DFT results

Compound & Theory & E$_{v}$(film) - E$_{v}$(substrate) [eV] & E$_{c}$(film) - E$_{c}$(substrate) [eV] \\
\hline
I4/mmm Ca2ZnN2(001) on I-42m NiSi3P4(102) & r2SCAN+rVV10 with HSE06 band edges & -0.11 & 0.57 \\
film of tetragonal KGa$_{3}$(110) on trigonal Ag$_{2}$BaS$_{2}$(0001) & r2SCAN+rVV10 with HSE06 band edges & 1.03 & -0.44 \\